formula  symmetry  functional  remark  ω_max(Γ) [cm⁻¹]
Co4PdNi  P-6m2  MACE-MPA-0 (machine-learned potential)  without LO-TO splitting  260